LiNd₂OsO₆ (P2₁/c) by DFT (r2SCAN) -> unit cell volume (Z = 2) 242.6 Å³
TaW₃ (P4/nmm) by hybrid DFT (HSE06) -> cell volume V (8 atoms) 130.1 Å³